First-principles data

- ScAlO3 (space group R3c): rigid-ion Morse (force field) unit cell volume (hexagonal axes) 301.2 Å³, number of atoms in the cell 30
- InSbTe3 (space group C2/m): PBE+D3(BJ) unit cell volume (20 atoms) 611.4 Å³, volume per atom 30.57 Å³
- Mn4CoC2P (space group I4/mcm): DFT (PBE) unit cell volume (32 atoms) 289.9 Å³
- HgZn2Te3 (space group Cc): r²SCAN+rVV10 unit cell volume 725.5 Å³, number of formula units Z 4
- TaTe5 (space group Cmcm): r²SCAN+rVV10 unit cell volume 756.5 Å³, number of atoms in the cell 24, volume per atom 31.52 Å³
- Ru3PtAl4 (space group R-3m): TM unit cell volume (hexagonal axes, Z = 3) 319.4 Å³
- VTiTaO6 (space group P42nm): DFT (PBEsol) unit cell volume 191.8 Å³, number of formula units Z 2
- GaAl2N3 (space group Imm2): SCAN+rVV10 unit cell volume 128.0 Å³, number of formula units Z 2, volume per atom 10.66 Å³